We ran r2SCAN on TaPd2Pt (No. 139) and found that its imaginary part of the interband dielectric function at 3 eV is 38 and its imaginary part of the interband dielectric function at 5 eV is 9.3.